DFT results

Within r2SCAN meta-GGA, orthorhombic Ga3ZnHf4 (space group Pmm2) is found to have a ρλ along the worst axis of 28.3 ×10⁻¹⁶ Ω m². orthorhombic NiSc3Si3 (space group Pnma) was studied in r2SCAN meta-GGA, where its ρλ along the worst axis equals 37.5 ×10⁻¹⁶ Ω m² and its spin polarization of the current equals 5 %. Within r2SCAN meta-GGA, orthorhombic HfScC (space group Pmmn) is found to have a ρλ along the worst axis of 22.8 ×10⁻¹⁶ Ω m². Within r2SCAN meta-GGA, monoclinic CoMnP2 (space group P21/m) is found to have a ρλ along the worst axis of 41.3 ×10⁻¹⁶ Ω m². orthorhombic Ni4Mg3Ge4 (space group Immm) was studied in r2SCAN meta-GGA, where its ρλ along the worst axis equals 18.4 ×10⁻¹⁶ Ω m². orthorhombic Fe3GeC (space group Cmcm) was studied in r2SCAN meta-GGA, where its ρλ along the worst axis equals 87.5 ×10⁻¹⁶ Ω m². RuZnGe4 (space group I4/mcm) was studied in r2SCAN meta-GGA, where its ρλ along the worst axis equals 102 ×10⁻¹⁶ Ω m². Within r2SCAN meta-GGA, Pd2PtGa2 (space group Cmc21) is found to have a ρλ along the worst axis of 18.5 ×10⁻¹⁶ Ω m². Within r2SCAN meta-GGA, hexagonal Ni4CaB (space group P6/mmm) is found to have a ρλ along the worst axis of 17.3 ×10⁻¹⁶ Ω m². Within r2SCAN meta-GGA, hexagonal Pt5Ce (space group P6/mmm) is found to have a ρλ along the worst axis of 14.3 ×10⁻¹⁶ Ω m². Within r2SCAN meta-GGA, orthorhombic IrNiSi2 (space group Pmm2) is found to have a ρλ along the worst axis of 18.7 ×10⁻¹⁶ Ω m². orthorhombic AgCa2Si3 (space group Fmmm) was studied in r2SCAN meta-GGA, where its ρλ along the worst axis equals 104 ×10⁻¹⁶ Ω m². Within r2SCAN+rVV10, CaLa2N (space group R-3m) is found to have a ρλ along the worst axis of 72.2 ×10⁻¹⁶ Ω m². tetragonal BiTi2 (space group I4/mmm) was studied in r2SCAN meta-GGA, where its ρλ along the worst axis equals 27.9 ×10⁻¹⁶ Ω m² and its spin polarization of the current equals 62 %. La2Ag (space group P4/mmm) was studied in r2SCAN meta-GGA, where its ρλ along the worst axis equals 33.1 ×10⁻¹⁶ Ω m². Within r2SCAN meta-GGA, rhombohedral Co8MnHf3 (space group R3m) is found to have a ρλ along the worst axis of 17.2 ×10⁻¹⁶ Ω m² and a spin polarization of the current of 25 %. tetragonal Hg2Na3 (space group P42/mnm) was studied in r2SCAN meta-GGA, where its ρλ along the worst axis equals 35.2 ×10⁻¹⁶ Ω m². Hf4RhAg (space group P4/mmm) was studied in r2SCAN meta-GGA, where its ρλ along the worst axis equals 44.1 ×10⁻¹⁶ Ω m². orthorhombic Ir5RhCr2 (space group Amm2) was studied in r2SCAN meta-GGA, where its ρλ along the worst axis equals 8.24 ×10⁻¹⁶ Ω m² and its spin polarization of the current equals 37 %. Within r2SCAN meta-GGA, La2Pt4AgGe3 (space group P-4m2) is found to have a ρλ along the worst axis of 33.5 ×10⁻¹⁶ Ω m². Within r2SCAN meta-GGA, tetragonal PdRhZr4 (space group P4/mcc) is found to have a ρλ along the worst axis of 17.4 ×10⁻¹⁶ Ω m². Zr2AuAl2 (space group P4/mbm) was studied in r2SCAN meta-GGA, where its ρλ along the worst axis equals 74.8 ×10⁻¹⁶ Ω m². UNbB4 (space group P6/mmm) was studied in r2SCAN meta-GGA, where its ρλ along the worst axis equals 34.2 ×10⁻¹⁶ Ω m². Within r2SCAN meta-GGA, orthorhombic Ga5PtSc6 (space group Cmmm) is found to have a ρλ along the worst axis of 40.9 ×10⁻¹⁶ Ω m². Within r2SCAN meta-GGA, RhHg2 (space group P4/mmm) is found to have a ρλ along the worst axis of 18.7 ×10⁻¹⁶ Ω m². hexagonal InAg2Sc (space group P63/mmc) was studied in r2SCAN meta-GGA, where its ρλ along the worst axis equals 18.7 ×10⁻¹⁶ Ω m². Within r2SCAN+rVV10, In2TaF8 (space group P-1) is found to have a ρλ along the worst axis of 444 ×10⁻¹⁶ Ω m². orthorhombic AlGaY2Ge (space group Pmmn) was studied in r2SCAN meta-GGA, where its ρλ along the worst axis equals 34.5 ×10⁻¹⁶ Ω m². Within r2SCAN meta-GGA, monoclinic NiMgSc3 (space group P21/m) is found to have a ρλ along the worst axis of 53.2 ×10⁻¹⁶ Ω m². BiGaCrO5 (space group C2/c) was studied in r2SCAN+U, where its ρλ along the worst axis equals 249 ×10⁻¹⁶ Ω m² and its spin polarization of the current equals 100 %. Within r2SCAN meta-GGA, monoclinic BiMg3Sc4 (space group C2/m) is found to have a ρλ along the worst axis of 29.6 ×10⁻¹⁶ Ω m². tetragonal GaIn2MgSr (space group I-4m2) was studied in r2SCAN meta-GGA, where its ρλ along the worst axis equals 46.8 ×10⁻¹⁶ Ω m².